We ran r2SCAN meta-GGA on monoclinic Na3LuSnO5 [#12] and found that its unit cell volume is 494.0 Å³, its number of formula units Z is 4 and its volume per atom is 12.35 Å³.
We ran RPBE on hexagonal Zr6VTe2 [#189] and found that its cell volume is 200.1 Å³, its number of atoms in the cell is 9 and its volume per atom is 22.24 Å³.
When InGa3P3Sb [Pm] is calculated with optPBE-vdW, the unit cell volume is 198.0 Å³ and the number of formula units Z is 1.
When tetragonal Ag2CuAuSb2 [#115] is calculated with r2SCAN meta-GGA, the unit cell volume is 120.8 Å³ and the number of atoms in the cell is 6.
When BaNiTeO6 [P312] is calculated with r²SCAN+U, the unit cell volume (9 atoms) is 129.0 Å³ and the volume per atom is 14.33 Å³.
We ran r²SCAN+rVV10 on orthorhombic BaTiAs2 [#63] and found that its cell volume V (Z = 4) is 417.0 Å³.
When tetragonal La4ON [#129] is calculated with r2SCAN meta-GGA, the volume of the conventional unit cell is 295.3 Å³ and the number of formula units Z is 2.
We ran DFT (PBEsol) on ZnO and found that its volume of the unit cell (Z = 2) is 47.43 Å³ and its volume per atom is 11.86 Å³.
We ran SevenNet-l3i5 (machine-learned potential) on rhombohedral SrFe2TiO6 [#155] and found that its volume of the unit cell (hexagonal axes) is 351.7 Å³ and its number of atoms in the cell is 30.
When tetragonal CaY2Se4 [#122] is calculated with r2SCAN meta-GGA, the unit cell volume (28 atoms) is 674.2 Å³ and the volume per atom is 24.08 Å³.
When tetragonal CsPbCl3 [#140] is calculated with PET-MAD-S 1.6 (machine-learned potential), the cell volume V is 711.5 Å³ and the number of atoms in the cell is 20.
When tetragonal NpCl4 [#141] is calculated with SevenNet-0 (machine-learned potential), the volume of the conventional unit cell (Z = 4) is 534.2 Å³.